Calculated properties

an independent-particle absorption spectrum (r2SCAN, shifted to HSE06's gap) gives Cu4Ge2HI4Br in P3m1 a calculated optical absorption edge minus bandgap of 0.70 eV, an optical birefringence at 589 nm of 0.068 and a real part of the complex refractive index at 589 nm of 2.54. an independent-particle absorption spectrum (r2SCAN, shifted to HSE06's gap) predicts that monoclinic Zr3YKCs8Sb4As4 in #5 has a calculated optical absorption edge minus bandgap of 0.18 eV. r2SCAN+U gives monoclinic Fe2O5Te in #14 (gap: own, wavelength: 413, thickness: 200) a calculated optical absorption edge minus bandgap of 0.13 eV, a calculated Kane energy parameter of the lowest vertical band-to-band transition of 0.06 eV, a real part of the complex refractive index at 413 nm of 2.88 and an optical birefringence at 413 nm of 0.441.